DFT results

[DFT (r2SCAN)] Cu6Sn5 with zinc occupying 2 out of 10 tin sites: relative volume change upon formation from the pure elements = -4.11 %, enthalpy of formation from the elements = -0.0349 eV/atom, formation energy relative to competing phases = 0.023 eV/atom